At the r²SCAN level, AsPdRu (space group #216) shows a unit cell volume of 189.7 Å³ and a number of atoms in the cell of 12. According to r²SCAN, Al<sub>4</sub>Ni<sub>3</sub>Pt (space group #123) has a conventional cell volume of 99.12 Å³ and a number of atoms in the cell of 8. According to HSEsol, Br<sub>4</sub>Cs<sub>2</sub>I<sub>2</sub>Sn (space group #139) has a unit cell volume (18 atoms) of 687.4 Å³. At the HSE level, U2Hf (space group P6/mmm) shows a volume of the unit cell of 61.10 Å³ and a number of formula units Z of 1. According to MACE-MPA-0 (machine-learned potential), Nb<sub>11</sub>Ta (space group #71) has a unit cell volume of 438.5 Å³ and a number of atoms in the cell of 24. At the GGA-PBEsol level, LiO<sub>2</sub>Ta (space group #194) shows a unit cell volume of 75.27 Å³, a number of formula units Z of 2 and a volume per atom of 9.409 Å³. According to r²SCAN, AlCu<sub>2</sub>Ta (space group #123) has a unit cell volume of 56.14 Å³, a number of formula units Z of 1 and a volume per atom of 14.04 Å³. At the GGA-PBE level, Ti6BSi2 (space group P-62m) shows a conventional cell volume (9 atoms) of 132.3 Å³. According to r2SCAN+rVV10, GaLa<sub>4</sub>OSb (space group #63) has a unit cell volume (28 atoms) of 792.4 Å³. At the r²SCAN level, Bi<sub>2</sub>Ge<sub>2</sub>Se<sub>5</sub> (space group #8) shows a unit-cell volume (Z = 2) of 507.3 Å³. According to GGA-PBEsol, Hg<sub>3</sub>Pb<sub>2</sub>SeTe<sub>4</sub> (space group #71) has a unit cell volume (Z = 2) of 573.9 Å³ and a volume per atom of 28.69 Å³. At the r²SCAN level, Ba2LaReO6 (space group P-1) shows a unit-cell volume (Z = 1) of 158.5 Å³. At the rev-vdW-DF2 level, monochlorogermane (space group #36) shows a conventional cell volume (Z = 4) of 322.6 Å³ and a volume per atom of 16.13 Å³. At the r2SCAN+rVV10 level, Cl<sub>6</sub>HIrK (space group #1) shows a cell volume of 217.7 Å³ and a number of atoms in the cell of 9. At the r2SCAN+U level, barium ferroniobate (space group #194) shows a unit-cell volume of 550.0 Å³, a number of atoms in the cell of 40 and a volume per atom of 13.75 Å³. At the r2SCAN+D3(BJ) level, C<sub>8</sub>O<sub>4</sub>S<sub>2</sub> (space group #29) shows a unit cell volume of 789.8 Å³ and a number of atoms in the cell of 56.